Calculated properties

formula, symmetry, method, refractive indices for light polarised (across c), refractive indices for light polarised (along c)
Ca4AsPO, I4mm, r²SCAN, 2.618, 2.530